DFT results

## orthorhombic In5NbRu6 in Cmmm, No. 65
r2SCAN results
unit-cell volume (Z = 2): 390.0 Å³